First-principles data

r²SCAN+rVV10 predicts that the (130) surface of Tl4SeI2 [Cmce] (remark: perhaps lowered by a distortion) has a surface energy γ of 0.16 J m-2.

HISS predicts that the (110) surface plane of Y₂ScZn [No. 99] (film thickness 12.1 Å) (remark: doubtful: it includes the strain energy of another functional's geometry) has a surface energy γ of 1.08 J m-2.

DFT (PBEsol) predicts that the (101) surface plane of Sm₃NiSi₂ [No. 62] (spin polarization neglected) has a surface energy γ of 1.01 J m-2.

r2SCAN meta-GGA predicts that the (201) surface of Ti4MnAl3 [P4/mmm] has a surface energy γ of 1.73 J m-2.

r2SCAN meta-GGA predicts that the (101) surface plane of Al₁₅Ti₈IrO₄₀ [No. 1] (remark: may be polar) has a surface energy γ of 1.42 J m-2.

r2SCAN meta-GGA predicts that the (151) surface plane of LaSnBi [No. 63] has a surface energy γ of 0.83 J m-2.

rev-vdW-DF2+SOC gives the (11-20) surface of U2SbN2 [P-3m1] (5.7 Å film) (remark: doubtful: it includes the strain energy of another functional's geometry) a surface energy γ of 1.48 J m-2.

r2SCAN meta-GGA predicts that the (110) surface plane of CaFe₂SiC [No. 63] has a surface energy γ of 1.73 J m-2.